Formula; Symmetry; Case; Method; Remark; Result
CoVSe2; P-4m2; -; r2SCAN+rVV10; -; "d ln M/d ln V 0.52; bulk modulus B 27.4 GPa"
GaLi3Cs2O4; Ibam; -; DFT-r2SCAN; -; "formation energy relative to the convex hull 0.0 meV atom⁻¹; E_coh per atom 3.95 eV atom⁻¹; mass density 4.70 g/cm^3"
CrSCl (chromium sulfide chloride); -; 2D sheet; LAK; -; net spin moment 1.00 μ_B/atom
TaCs5O4Cl2; Amm2; -; r2SCAN+SOC; -; "SOC-induced valence-band spin splitting 1 meV; spin-splitting energy ΔE (CB) 0.00 meV"
Zn6YCa5; Cmmm; -; DFT-r2SCAN; -; "Drude plasma energy ħΩ_p 4.67 eV; rms band velocity at the Fermi level 5.80 ×10⁵ m/s; resistivity–mean free path product (ρλ) 14.1 ×10⁻¹⁶ Ω m²; plasma frequency along the direction where it is lowest 4.36 eV; maximum plasma energy ħω_p 4.89 eV; best-axis ρλ 13.1 ×10⁻¹⁶ Ω m²"
zinc-blende SiGe; -; vacant Si site paired with a vacant Si site (Va(Si)–Va(Si)), atomically ordered alloy; DFT-r2SCAN; "v_Si–v_Si(0) can rearrange into a lower defect; v_Si–v_Si can rearrange into a lower defect"; binding energy E_b (> 0 is attractive) for (Va(Si)–Va(Si))^0 from Va(Si)^0 + Va(Si)^0 0.74 eV
CsIn2NpI6; R3; -; r2SCAN+rVV10; -; "E_coh per atom 3.04 eV atom⁻¹; mass density 4.69 g/cm^3; formation enthalpy with spin-orbit coupling -1.035 eV atom⁻¹"
FeNaN; P21/c; -; DFT-r2SCAN; -; mean atomic volume 14.1 Å^3/atom
VSn3Ba4O12; I4/mmm; -; r2SCAN+U; -; "nearest-neighbour V–O distance 1.91 Å; nearest-neighbour Sn–O distance 2.03 Å; nearest-neighbour Ba–O distance 2.89 Å"
Cu2Mg2Ba3P4; P-3m1; -; r2SCAN+SOC; The undoped crystal's own electrons and holes change the coefficient by 10 μV/K or more up to 10¹⁸ per cm³ at 300 K, up to 10¹⁹ at 600 K and up to 10²⁰ at 900 K, and the second set's often at heavier doping and lower temperature too. Those values hang on the gap, and on giving electrons and holes the same relaxation time. r2SCAN usually makes a gap too narrow. HSE06 gives these bands a gap of 0.72 eV; "undoped electrical conductivity over relaxation time at room temperature 0.025 ×10¹⁸ per Ω m s; undoped electrical conductivity over relaxation time at 600 K 0.69 ×10¹⁸ per Ω m s; undoped electrical conductivity over relaxation time at 900 K 2.5 ×10¹⁸ per Ω m s"
8H-silicon carbide; -; C on the Si site (C(Si)), 2b site (1/3, 2/3, 0.38), under the growth conditions most favorable for the defect; r2SCAN with HSE06 band edges; -; formation energy with the Fermi level at midgap 3.23 eV
CoTb7I12; R-3; T = 600 K; r2SCAN+rVV10; -; "median mean free path Λ of thermal energy carriers 16 nm; median group velocity of heat-carrying phonons 1.4 km/s; median phonon scattering time for heat-carrying modes 11 ps"